First-principles data

[r2SCAN meta-GGA] rhombohedral Cd3Cs2F12Y (R-3m): Bader volume averaged over Cs sites = 42.5 Å^3, Bader volume averaged over Y sites = 12.4 Å^3, Bader volume averaged over Cd sites = 13.6 Å^3, Bader volume averaged over F sites = 17.6 Å^3
[r²SCAN+U] monoclinic Ba2H6NiO6 (P2_1/c): effective mass of electrons = 6.30 m_e